DFT results

r²SCAN gives monoclinic BiGaGeO$_5$ [#15] (remark: without LO-TO splitting) a maximum zone-center phonon frequency (no LO-TO splitting) of 807 1/cm.
r²SCAN gives Zr3PdO [Cmcm] a Zr 4d partial density of states at the Fermi level per eV per Zr atom of 0.68, a Pd 4d partial density of states at the Fermi level per eV per Pd atom of 0.19 and an O 2p partial density of states at the Fermi level per eV per O atom of 0.036.
r2SCAN+rVV10 predicts that BaSrS2 [P4/nmm] (at 300 K) has a κ$_L$ along a of 6.0 W/m·K, a phonon thermal conductivity along b of 6.0 W/m·K and a phonon thermal conductivity parallel to c of 4.0 W/m·K.
optB86b-vdW gives BiGeTe3 [R-3] an atomic volume of 34 A^3/atom.
r²SCAN predicts that a fluorine atom occupying a nitrogen site in a-AlN (atomic ratio Al:N = 50:50) (average over sites, Fermi level at the valence band maximum, referenced to the F$_2$ and N$_2$ molecules) (remark: the same calculation in HSE06 failed its lab check in oxides; a learned potential made the glass) has a formation energy in charge state +2 of -4.33 eV, a formation energy in charge state +1 of -2.50 eV and a formation energy in charge state 0 of -0.83 eV.
r²SCAN predicts that monoclinic TaSb$_3$O$_8$ [#7] has a conduction-band effective mass of 0.59 m₀.
HSE06 gives tetragonal CrO [#131] (remark: not the ground state; doubtful) a lowest Γ-point phonon frequency excluding acoustic modes (imaginary reported as negative) of 187.7 1/cm.
r2SCAN+U gives rhombohedral MoF$_3$ [#167] a bulk modulus B$_0$ of 26 GPa.
r²SCAN gives Ba6RhPt2 [Pnnm] a calculated electronic band gap of 0.0 eV.
r2SCAN+rVV10 gives tetragonal In$_5$I$_4$Cl [#79] a Cl quadrupolar coupling constant C$_Q$ (absolute value) of 8.73 MHz and a frequency of the uppermost Cl NQR line of 4.37 MHz.
r²SCAN predicts that Rh4InAs3 [Imm2] has an atomic volume of 16 A^3/atom.
r²SCAN gives trigonal CsPbInCl$_6$ [#149] (biaxially strained by -1.5% in the (0001) plane) a calculated electronic band gap of 3.9 eV.
r²SCAN gives monoclinic Rh$_6$PtSn [#12] a total DOS at the Fermi energy calculated with SOC of 1.40 per eV per atom.
r2SCAN+rVV10 gives amorphous zirconium tantalum oxide (Ta/(Zr+Ta) = 0.33) (remark: a learned potential made the glass) a mean Z*_O of -2.55 e, a mean Z*_Ta of 6.01 e and a mean Z*_Zr of 5.31 e.
r²SCAN gives monoclinic MnPdTiSe$_4$ [#8] a F$_{vib}$(50 K) of 26 meV atom⁻¹, a F$_{vib}$(100 K) of 21 meV atom⁻¹, a F$_{vib}$(298 K) of -35 meV atom⁻¹, a F$_{vib}$(600 K) of -182 meV atom⁻¹ and a F$_{vib}$(1000 K) of -436 meV atom⁻¹.
r²SCAN gives NbFe2Pt [P4/mmm] a Bader partial charge averaged over Nb sites of 1.22 e, a Bader partial charge averaged over Fe sites of 0.09 e and a Bader partial charge averaged over Pt sites of -1.39 e.
r²SCAN predicts that RhPt2 [P-3m1] has a V$_{zz}$(Rh) of 2.26 ×10²¹ V/m² and an EFG asymmetry (Rh) of 0.00.
r²SCAN predicts that tetragonal Fe$_2$GeS$_4$ [#121] has a max. atomic moment of 3.15 Bohr magnetons, a magnetization of 0.00 T and an energy of the lowest non-ferromagnetic order relative to the ferromagnetic state of -199 meV per magnetic atom. Measurements on Fe2GeS4 (phase not stated) find an ordered moment of 3.6 μB (for Fe, 4.2 K, Fe II site).
r2SCAN shifted to the HSE06 gap gives trigonal Np$_2$O$_2$S [#164] a refractive index in the long-wavelength limit of 2.66, a high-frequency dielectric constant of 7.10, a refractive index at 589 nm of 3.58, a birefringence in the long-wavelength limit of 0.078, an optical anisotropy Δn (589 nm) of 0.904 and a photon energy at which the direct absorption coefficient reaches 1 μm⁻¹ of 2.09 eV.
SOGGA predicts that monoclinic NaAgF$_2$ [#11] has a conduction-band effective mass of 0.58 m₀.
mBJ gives tetragonal BeCdSi$_2$P$_4$ [#82] (remark: doubtful) a conduction-band effective mass of 0.38 m₀.
r2SCAN+rVV10 gives monoclinic C$_{18}$H$_8$O$_6$Re$_2$ [#14] an energy above hull (E$_{hull}$) of 321 meV atom⁻¹, a cohesive energy E$_c$ of 5.81 eV/atom, a mass density of 2.76 g/cm³ and a ΔE$_f$ with SOC of -0.202 eV/atom.
r²SCAN gives orthorhombic Sc$_4$BiSe$_2$ [#63] a Sc 3d orbital occupancy per atom of 2.0, a band center ε_3d − E$_F$ of occupied Sc states of -2.22 eV, a Bi 6s orbital occupancy per atom of 1.7, a band center ε_6s − E$_F$ of occupied Bi states of -11.60 eV, a Bi 6p orbital occupancy per atom of 4.0 and a band center ε_6p − E$_F$ of occupied Bi states of -3.10 eV.
r²SCAN gives tetragonal ThRu$_2$Ge$_2$ [#139] a modulus of rigidity of 78.3 GPa, a Young modulus of 203 GPa, a Poisson ratio of 0.29, a mass density of 10.6 g/cm³, a bulk modulus of elasticity of 163 GPa and a Ranganathan–Ostoja-Starzewski anisotropy index of 0.24.